Computed values

crystal & symmetry & functional & result \\
\hline
Ni$_{4}$Sb$_{12}$Sr & Im-3, No. 204 & r2SCAN & occupation n_3d per Ni atom 8.9; mean energy of the filled nickel 3d states measured from the Fermi level -2.46 eV; occupation n_5s per Sb atom 1.8; mean energy of the filled antimony 5s states measured from the Fermi level -9.60 eV; occupation n_5p per Sb atom 3.4; mean energy of the filled antimony 5p states measured from the Fermi level -3.56 eV \\
ordered Cs$_{0.5}$Na$_{0.5}$Au & Pnma, No. 62 & r2SCAN & occupation n_5p per Cs atom 6.0; barycentre of the filled part of the Cs 5p band referenced to the valence band edge E$_{v}$ -9.36 eV; occupation n_5d per Au atom 9.9; barycentre of the filled part of the Au 5d band referenced to the valence band edge E$_{v}$ -3.35 eV \\
C13H13FO4 & P21 & r²SCAN+rVV10 & occupation n_2p per F atom 5.4; barycentre of the filled part of the F 2p band referenced to the valence band edge E$_{v}$ -4.76 eV \\
Cu$_{3}$Pd$_{2}$Ti$_{2}$ & C2/m, No. 12 & r2SCAN & occupation n_3d per Ti atom 2.9; mean energy of the filled titanium 3d states measured from the Fermi level -2.31 eV; occupation n_4d per Pd atom 9.2; mean energy of the filled palladium 4d states measured from the Fermi level -3.83 eV; occupation n_3d per Cu atom 9.7; mean energy of the filled copper 3d states measured from the Fermi level -3.40 eV \\
Sr2Rh2Sn & C2/c & r2SCAN & occupation n_4d per Rh atom 8.7; mean energy of the filled rhodium 4d states measured from the Fermi level -1.90 eV; occupation n_5s per Sn atom 1.6; mean energy of the filled tin 5s states measured from the Fermi level -7.61 eV; occupation n_5p per Sn atom 3.1; mean energy of the filled tin 5p states measured from the Fermi level -2.68 eV \\
LaHfTa3O11 & C2 & r2SCAN & occupation n_5d per La atom 1.0; barycentre of the filled part of the La 5d band referenced to the valence band edge E$_{v}$ -2.92 eV; occupation n_4f per La atom 0.2; barycentre of the filled part of the La 4f band referenced to the valence band edge E$_{v}$ -1.85 eV; occupation n_5d per Hf atom 1.6; barycentre of the filled part of the Hf 5d band referenced to the valence band edge E$_{v}$ -3.27 eV \\
AlCu$_{6}$Li & P-6m2, No. 187 & r2SCAN & occupation n_3d per Cu atom 9.8; mean energy of the filled copper 3d states measured from the Fermi level -3.23 eV; occupation n_3p per Al atom 3.0; mean energy of the filled aluminum 3p states measured from the Fermi level -3.88 eV \\
CuIrScSn & F-43m, No. 216 & r2SCAN & occupation n_5s per Sn atom 1.4; mean energy of the filled tin 5s states measured from the Fermi level -8.64 eV; occupation n_5p per Sn atom 3.1; mean energy of the filled tin 5p states measured from the Fermi level -3.98 eV \\
SrAu2In & P63/mmc & r2SCAN & occupation n_5d per Au atom 9.7; mean energy of the filled gold 5d states measured from the Fermi level -4.64 eV; occupation n_5s per In atom 1.5; mean energy of the filled indium 5s states measured from the Fermi level -5.74 eV; occupation n_5p per In atom 2.6; mean energy of the filled indium 5p states measured from the Fermi level -2.84 eV \\
MgCdO2 & Cm & r2SCAN & occupation n_4d per Cd atom 9.9; barycentre of the filled part of the Cd 4d band referenced to the valence band edge E$_{v}$ -6.37 eV; occupation n_2p per O atom 5.4; barycentre of the filled part of the O 2p band referenced to the valence band edge E$_{v}$ -1.72 eV \\
Ce1 F7 Hf1 & P2_1, No. 4 & r²SCAN+U & occupation n_2p per F atom 5.5; barycentre of the filled part of the F 2p band referenced to the valence band edge E$_{v}$ -5.73 eV \\
Au$_{2}$Pd$_{2}$Zn$_{5}$ & P-1, No. 2 & r2SCAN & occupation n_4d per Pd atom 9.6; mean energy of the filled palladium 4d states measured from the Fermi level -3.21 eV; occupation n_5d per Au atom 9.8; mean energy of the filled gold 5d states measured from the Fermi level -5.11 eV; occupation n_3d per Zn atom 10; mean energy of the filled zinc 3d states measured from the Fermi level -7.72 eV \\
Rh2BiSb & P21/c & r2SCAN & occupation n_5s per Sb atom 1.6; mean energy of the filled antimony 5s states measured from the Fermi level -10.21 eV; occupation n_5p per Sb atom 3.1; mean energy of the filled antimony 5p states measured from the Fermi level -4.08 eV \\
ordered LaTe$_{0.2}$S$_{0.8}$ & Immm, No. 71 & r²SCAN+rVV10 & occupation n_5d per La atom 2.1; occupation n_4f per La atom 0.2; mean energy of the filled lanthanum 4f states measured from the Fermi level -2.31 eV; occupation n_5s per Te atom 1.5; mean energy of the filled tellurium 5s states measured from the Fermi level -12.25 eV; occupation n_5p per Te atom 4.2 \\
La$_{8}$NiRh$_{2}$Ru & P2/m, No. 10 & r2SCAN & occupation n_4d per Ru atom 7.4; mean energy of the filled ruthenium 4d states measured from the Fermi level -2.21 eV; occupation n_4d per Rh atom 8.3; mean energy of the filled rhodium 4d states measured from the Fermi level -2.95 eV \\
IO$_{6}$Pb$_{2}$Rb & P2$_{1}$/c, No. 14 & r2SCAN & occupation n_4p per Rb atom 5.9; barycentre of the filled part of the Rb 4p band referenced to the valence band edge E$_{v}$ -9.55 eV; occupation n_6s per Pb atom 1.8; barycentre of the filled part of the Pb 6s band referenced to the valence band edge E$_{v}$ -5.59 eV; occupation n_6p per Pb atom 1.0; barycentre of the filled part of the Pb 6p band referenced to the valence band edge E$_{v}$ -3.02 eV \\
Ag$_{2}$Cr$_{3}$NbS$_{8}$ & P2/m, No. 10 & r2SCAN & occupation n_4d per Ag atom 9.8; barycentre of the filled part of the Ag 4d band referenced to the valence band edge E$_{v}$ -3.68 eV; occupation n_3d per Cr atom 4.7; barycentre of the filled part of the Cr 3d band referenced to the valence band edge E$_{v}$ -2.41 eV; occupation n_4d per Nb atom 3.7; occupation n_3p per S atom 4.6 \\
Ir$_{2}$RuSc$_{4}$ & R-3m, No. 166 & r2SCAN & occupation n_3d per Sc atom 1.8; mean energy of the filled scandium 3d states measured from the Fermi level -2.12 eV; occupation n_4d per Ru atom 7.6; mean energy of the filled ruthenium 4d states measured from the Fermi level -1.75 eV; occupation n_5d per Ir atom 8.2; mean energy of the filled iridium 5d states measured from the Fermi level -2.71 eV \\
Cs$_{3}$Fe$_{2}$I$_{8}$ & C2/m, No. 12 & r²SCAN+U+rVV10 & occupation n_5p per Cs atom 6.0; mean energy of the filled cesium 5p states measured from the Fermi level -8.27 eV; occupation n_3d per Fe atom 6.1; mean energy of the filled iron 3d states measured from the Fermi level -5.36 eV; occupation n_5p per I atom 5.6; mean energy of the filled iodine 5p states measured from the Fermi level -2.08 eV \\
AlCu$_{3}$Ga$_{4}$La$_{2}$ & P-4m2, No. 115 & r2SCAN & occupation n_4s per Ga atom 1.2; mean energy of the filled gallium 4s states measured from the Fermi level -6.40 eV; occupation n_4p per Ga atom 2.4; mean energy of the filled gallium 4p states measured from the Fermi level -2.61 eV; occupation n_3p per Al atom 2.2; mean energy of the filled aluminum 3p states measured from the Fermi level -3.48 eV \\
BaSr3S4 & Cmmm & r²SCAN+rVV10 & occupation n_5p per Ba atom 6.0; barycentre of the filled part of the Ba 5p band referenced to the valence band edge E$_{v}$ -11.38 eV; occupation n_3p per S atom 5.5; barycentre of the filled part of the S 3p band referenced to the valence band edge E$_{v}$ -1.01 eV \\
In$_{6}$O$_{12}$Po & R-3, No. 148 & r2SCAN & occupation n_5s per In atom 0.5; barycentre of the filled part of the In 5s band referenced to the valence band edge E$_{v}$ -4.40 eV; occupation n_5p per In atom 0.7; barycentre of the filled part of the In 5p band referenced to the valence band edge E$_{v}$ -2.67 eV; occupation n_6p per Po atom 1.3; barycentre of the filled part of the Po 6p band referenced to the valence band edge E$_{v}$ -4.55 eV \\
Y3TiFe8 & R3m & r2SCAN & occupation n_4d per Y atom 2.4; mean energy of the filled yttrium 4d states measured from the Fermi level -1.83 eV; occupation n_3d per Ti atom 2.8; mean energy of the filled titanium 3d states measured from the Fermi level -1.34 eV; occupation n_3d per Fe atom 6.8; mean energy of the filled iron 3d states measured from the Fermi level -2.09 eV \\
GeLa$_{2}$N$_{5}$Ta & Cmc2$_{1}$, No. 36 & r2SCAN & occupation n_4p per Ge atom 1.2; barycentre of the filled part of the Ge 4p band referenced to the valence band edge E$_{v}$ -3.98 eV; occupation n_5d per Ta atom 2.6; barycentre of the filled part of the Ta 5d band referenced to the valence band edge E$_{v}$ -3.18 eV; occupation n_2p per N atom 4.1; barycentre of the filled part of the N 2p band referenced to the valence band edge E$_{v}$ -2.23 eV \\
Ga$_{3}$MoRu$_{4}$ & I4/mmm, No. 139 & r2SCAN & occupation n_4p per Ga atom 2.1; mean energy of the filled gallium 4p states measured from the Fermi level -4.05 eV \\
F$_{6}$Hg$_{3}$PaSe$_{2}$ & C2/m, No. 12 & r²SCAN+rVV10 & occupation n_5d per Hg atom 9.9; barycentre of the filled part of the Hg 5d band referenced to the valence band edge E$_{v}$ -6.91 eV; occupation n_6d per Pa atom 1.3; barycentre of the filled part of the Pa 6d band referenced to the valence band edge E$_{v}$ -7.06 eV; occupation n_5f per Pa atom 1.3; barycentre of the filled part of the Pa 5f band referenced to the valence band edge E$_{v}$ -5.82 eV \\
GaSiZr$_{2}$ & P2$_{1}$/m, No. 11 & r2SCAN & occupation n_3p per Si atom 2.9; mean energy of the filled silicon 3p states measured from the Fermi level -3.14 eV \\
AcAlH$_{8}$Na$_{2}$ & P2/m, No. 10 & r2SCAN & occupation n_6d per Ac atom 1.9; barycentre of the filled part of the Ac 6d band referenced to the valence band edge E$_{v}$ -2.75 eV; occupation n_5f per Ac atom 0.5; barycentre of the filled part of the Ac 5f band referenced to the valence band edge E$_{v}$ -1.99 eV; occupation n_3p per Al atom 2.0; barycentre of the filled part of the Al 3p band referenced to the valence band edge E$_{v}$ -4.06 eV \\
CrLi$_{2}$Mn$_{3}$O$_{8}$ & C2/m, No. 12 & r²SCAN+U & occupation n_3d per Mn atom 4.8; barycentre of the filled part of the Mn 3d band referenced to the valence band edge E$_{v}$ -4.84 eV; occupation n_3d per Cr atom 4.1; barycentre of the filled part of the Cr 3d band referenced to the valence band edge E$_{v}$ -2.81 eV; occupation n_2p per O atom 5.0; barycentre of the filled part of the O 2p band referenced to the valence band edge E$_{v}$ -4.15 eV \\
tantalum nickel selenide & Cmcm, No. 63 & r²SCAN+rVV10 & occupation n_3d per Ni atom 8.8; mean energy of the filled nickel 3d states measured from the Fermi level -2.23 eV; occupation n_5d per Ta atom 3.8; occupation n_4p per Se atom 4.4; mean energy of the filled selenium 4p states measured from the Fermi level -3.57 eV \\
AsCrLiO & Pmma, No. 51 & r2SCAN & occupation n_3d per Cr atom 4.7; mean energy of the filled chromium 3d states measured from the Fermi level -2.50 eV; occupation n_4s per As atom 1.7; mean energy of the filled arsenic 4s states measured from the Fermi level -10.72 eV; occupation n_4p per As atom 3.7; mean energy of the filled arsenic 4p states measured from the Fermi level -2.54 eV \\
Pd5Ga2 & Pnma & r2SCAN & occupation n_4d per Pd atom 9.3; mean energy of the filled palladium 4d states measured from the Fermi level -2.94 eV; occupation n_4s per Ga atom 1.2; mean energy of the filled gallium 4s states measured from the Fermi level -6.95 eV; occupation n_4p per Ga atom 2.0; mean energy of the filled gallium 4p states measured from the Fermi level -3.97 eV \\